| Formula | Space group | System | Method | Frequency below which heat is carried (50%) [cm-1] | Frequency below which heat is carried (90%) [cm-1] |
|---|---|---|---|---|---|
| BaLa2O4 | Pnma, No. 62 | at a temperature of 300 K | r²SCAN | 45 | 159 |